r2SCAN run on SrLaCuS3 (Pnma) finished: magnetic moment = 0.00 μB/atom